Computed values

1. LuCsS2 (space group P63/mmc), 600 K: r²SCAN+rVV10 κph ∥ a 2.3 W/(m·K), LTC along the b-axis 2.3 W/(m·K), lattice thermal conductivity along the c axis 1.4 W/(m·K)